Computed values

Sr2Ag3In (Cm) / r2SCAN / intrinsic resistivity at 300 K: 44.7 μΩ·cm
Na2HgTe2 (Ibam) / r2SCAN+rVV10 / Hg–Te nearest-neighbor distance: 2.88 Å / Na–Te nearest-neighbor distance: 3.10 Å
B4FeO7 (P21/m) / r2SCAN+U and HSE06 / position of the strongest infrared absorption band: 1139 cm-1 / IR intensity of the most intense mode: 1811 km/mol / IR intensity summed over all modes: 12119 km/mol / largest ω_LO among the polar modes: 1355 cm-1
O7VY3(011) slab (C2221), O termination above O, O and 3 O / r2SCAN / offset of occupied surface levels above the VB edge: 0.16 eV / isotropic surface stress f (tensile positive): 1.7 N/m
amorphous silicon yttrium titanium scandium oxynitride (Si0.42Y0.41Ti0.09Sc0.08O1.212N0.362) / r2SCAN (remark: a learned potential made the glass) / theoretical energy gap including band tails: 2.771 eV
orthorhombic Sb2Se3 (Pnma), In_{Sb}, Wyckoff 4c, x = 0.36, y = 0.25, z = 0.96, in the chemical potential limit that most favors the defect / r2SCAN+rVV10 with HSE06 band edges (remark: further charges may be stable) / E_form at the VBM (q = 0): 0.49 eV / E_form at the VBM (q = -1): 1.91 eV / E_form at the VBM (q = -2): 2.82 eV
Ca3SnTe4 (Cmmm), tin-119 Mössbauer spectra / r2SCAN+rVV10 / Sn Mössbauer isomer shift with respect to CaSnO3 or SnO2: 3.84 mm/s / QS(Sn): 0.07 mm/s / main component V_zz of the EFG tensor at Sn: -0.85 ×10²¹ V/m² / asymmetry parameter of the electric field gradient at Sn: 0.41
BaSe3SrZn (Pnma) / r2SCAN+rVV10 / distance to the convex hull: 16 meV per atom / cohesive energy per atom: 4.19 eV/atom / theoretical density: 5.23 g/cm3
Cs2LiMnO4 (Cmc21), Cl substituting for O (site 2 of 3), 1 in 16 / HSE06 / cell parameter a: 6.043 Å / cell length b: 12.59 Å / lattice constant c: 8.421 Å / volumetric strain based on volume per atom: 6.212 %
orthorhombic LaO3Rh, La_{Rh} / r2SCAN with HSE06 band edges / N_unpaired (q = +1): 1 / N_unpaired (q = 0): 0.00
As3La2Ni4P (P-4m2) / r2SCAN / real part ε_1 of the complex permittivity for 633 nm light: 1.7 / imaginary permittivity ε″ at 633 nm: 15
Pt2Rh4V (C2/m) / r2SCAN (remark: metallic, and in good metals electrons carry most of the heat) / bulk/shear modulus ratio: 1.97 / P-wave velocity V_P: 5.65 km s⁻¹ / S-wave velocity V_S: 3.11 km s⁻¹ / mean acoustic wave velocity: 3.47 km s⁻¹ / characteristic Debye temperature Θ: 428 K / lower limit of lattice thermal conductivity: 1.1 W/(m·K)
La3Si2 (P4/mbm) / r2SCAN / shear modulus: 32.0 GPa / Young's modulus E: 81.2 GPa / Poisson coefficient: 0.27 / theoretical density: 5.55 g/cm3 / hydrostatic bulk modulus: 58.1 GPa / universal elastic anisotropy (A_U): 0.27 [observed: density 5.633 g/cm³ (X-ray)]
As6O24SrZr4 (R-3), Li_{Sr}, under the most favorable growth conditions for the defect / r2SCAN with HSE06 band edges / E_form at the VBM (q = +2): 0.04 eV / E_form at the VBM (q = 0): 1.88 eV / E_form at the VBM (q = -1): 3.41 eV
Ni2O5S (C2/m) / r2SCAN+U / highest phonon frequency ω_max: 1301 cm-1 / highest zone-centre LO frequency: 1298 cm-1 / mean phonon frequency: 456 cm-1 / Debye temperature from the first moment of the phonon density of states: 876 K / widest phononic band gap: 284 cm-1 / zero-point vibrational energy (ZPVE): 84.9 meV per atom
ErHCl, sheet, two layers, parallel, Cl over H / rVV10 / average DOS within approximately ±0.2 eV of the Fermi level: 2.434 states/eV per atom / DOS spin polarization near E_F: -93.78 % / largest on-site spin moment: 2.540 μB / interlayer binding energy E_b of the two sheets: 0.264 J/m^2